First-principles data

Ta5MoN6 (Imm2) by LAK -> unit-cell volume 278.0 Å³, number of formula units Z 2
ScHfTi6N8 (Fm-3m) by DFT (r2SCAN) -> unit cell volume (Z = 4) 640.6 Å³